Calculated properties

According to r²SCAN with HSE06 band edges, Si_i in N5 Si3 Y1 (P2_12_12_1, no. 19) has a FWHM at 300 K of the luminescence from electron capture by a centre of charge +2 of 0.63 eV.
According to r²SCAN, Bi1 Ga1 O3 (Cm, no. 8) (remark: signs depend on the cell's orientation) has a Pockels coefficient r62 of 17.3 pm/V, a Pockels coefficient r11 of 13.6 pm/V, a Pockels coefficient r42 of -13.5 pm/V, a Pockels coefficient r21 of 12.1 pm/V, a Pockels coefficient r33 of -2.13 pm/V and a Pockels coefficient r31 of 2.05 pm/V.
According to r²SCAN, As1 Ga1 In2 P2 (I-4m2, no. 119) (+3% biaxial strain in (001), no Poisson relaxation) has an E(ε) − E(0) of 19.68 meV atom⁻¹ and a mean in-plane normal stress in the tension-positive convention of 4.048 GPa.
According to r²SCAN, P4 Si1 Sr3 (Pnma, no. 62) has a c_v at 298 K of 0.437 J/g·K.
At the HISS level, Sb_Se (site 2 of 3) in Ba6 S1 Se5 (C2/m, no. 12) (1 of 20 replaced) (remark: doubtful) shows a calculated maximum gap around the Fermi energy of 1.221 eV.
According to PBEsol, Ca5Se4Te (I4/m) has a lowest zone-centre optic mode frequency (negative when imaginary) of 73.84 cm⁻¹, a one-third of the trace of the high-frequency dielectric tensor of 6.070, a directionally averaged lattice thermal conductivity κ_L at 300 K of 7.072 W/(m·K), a lattice thermal conductivity perpendicular to the c axis at 300 K of 6.663 W/(m·K), a lattice thermal conductivity in the c direction at 300 K of 7.889 W/(m·K) and a mean κ_lat of the monoisotopic crystal at T = 300 K of 7.385 W/(m·K).
At the r²SCAN level, C1 Sc2 Sn1 Zr1 (P4/mmm, no. 123) shows a plasma frequency ω_p of 3.57 eV, a root-mean-square Fermi velocity of 4.18 ×10⁵ m/s, a bulk resistivity × electron mean free path of 16.6 ×10⁻¹⁶ Ω m², a lowest plasma frequency ω_p of 3.40 eV, a maximum plasma energy ħω_p of 3.89 eV and a best-axis ρλ of 14.4 ×10⁻¹⁶ Ω m².
At the r²SCAN shifted to the HSE06 gap level, Cs1 H2 (C2/m, no. 12) shows a refractive index n for 589 nm light polarised at 25° to the c axis of 1.65, a n (E ∥ b, λ = 589 nm) of 1.65 and a refractive index at 589 nm for light polarized at 28° to a of 1.71.